Compound	Symmetry	Theory	Cell volume V (Z = 2) [Å³]
C26H12Se8	P-1	r2SCAN+D3(BJ)	1256